Calculated properties

trigonal Li3LaAs2 (P-3m1); ensemble Monte Carlo (on r²SCAN's valleys corrected by HSE06); relative decrease in electron velocity between the peak-velocity field and twice that field: 22 %; peak electron drift velocity: 1.13 10⁷ cm/s; field strength at which the electron drift velocity rises to 90% of its maximum: 67 kV/cm; Monte Carlo electron mobility along the field: 210 cm² V⁻¹ s⁻¹; field strength at which the electron drift velocity vd peaks: 97 kV/cm; mean electron energy ⟨E⟩ (F = 100 kV/cm): 0.260 eV
alpha-Ga4GeO8; ensemble Monte Carlo (on r²SCAN's valleys corrected by HSE06); relative decrease in electron velocity between the peak-velocity field and twice that field: 32 %; peak electron drift velocity: 2.59 10⁷ cm/s; field strength at which the electron drift velocity rises to 90% of its maximum: 370 kV/cm; Monte Carlo electron mobility along the field: 280 cm² V⁻¹ s⁻¹; field strength at which the electron drift velocity vd peaks: 490 kV/cm; mean electron energy ⟨E⟩ (F = 300 kV/cm): 0.137 eV
monoclinic Cd3Ga2As2Se2S (Cm); ensemble Monte Carlo (on r²SCAN's valleys corrected by HSE06); relative decrease in electron velocity between the peak-velocity field and twice that field: 33 %; peak electron drift velocity: 2.17 10⁷ cm/s; field strength at which the electron drift velocity rises to 90% of its maximum: 11 kV/cm; Monte Carlo electron mobility along the field: 2300 cm² V⁻¹ s⁻¹; field strength at which the electron drift velocity vd peaks: 15 kV/cm; mean electron energy ⟨E⟩ (F = 100 kV/cm): 1.125 eV